Simulation summary

formula  space group  theory  ΔH_f [eV/atom]
ScTlSb2O8  Cmmm, no. 65  DFT (r2SCAN)  -1.9
RuCdTe4  P2/m, no. 10  DFT (r2SCAN)  -0.2
La3Ni4In2  C2/m  DFT (r2SCAN)  -0.4
Cu2KRb2Cl7  I4/mmm, no. 139  r²SCAN+U+rVV10  -1.5
NiFeHfSi2  Cccm, no. 66  DFT-LDA  -0.8
Cd3MgSeTe3  Cm, no. 8  DFT (PBEsol)  -0.5
Pt2HfSe6  R-3, no. 148  r²SCAN+D3(BJ)-ATM  -0.7
TiAsTe  Immm, no. 71  r²SCAN+D4  -0.8
MnPb2CsBr8  P-1, no. 2  r²SCAN+U+rVV10  -1.2
CrGaTl2Cl6  P-1, no. 2  r²SCAN+U+rVV10  -1.2
Heusler AlZrNi2  -  r²SCAN+D3  -0.6
AuGeP  P2_13, no. 198  r²SCAN+rVV10  0.0